crystal  symmetry  system  theory  result
CuScSi2As4  I-4  (110)-oriented surface  r2SCAN  surface ionization potential (IP) 5.48 eV
Cs2Ba2(CO3)3  I213  -  r2SCAN  mean on-site force constant Φii of Cs 38 N/m; mean on-site force constant Φii of Ba 103 N/m; mean on-site force constant Φii of C 868 N/m; mean on-site force constant Φii of O 359 N/m
Cs2Se  Fm-3m  -  r2SCAN  E_f -1.28 eV per atom
IrF3  R-3c  Ir vacancy  r2SCAN with HSE06 band edges  number of singly occupied orbitals in the 0 charge state 3; number of singly occupied orbitals in the -1 charge state 2; number of singly occupied orbitals in the -2 charge state 1; number of singly occupied orbitals in the -3 charge state 0.00